1. Zr3VFe8 in R3m: DFT (r2SCAN) magnetization M 1.1 μB per atom
2. MnCo2AgN in P4/mmm: r²SCAN+rVV10 magnetization M 1.4 μB per atom